{"compound": "SrMg2Se3", "space_group": "Immm", "method": "r2SCAN", "unit cell volume [Å³]": 289.2, "number of atoms in the cell": 12}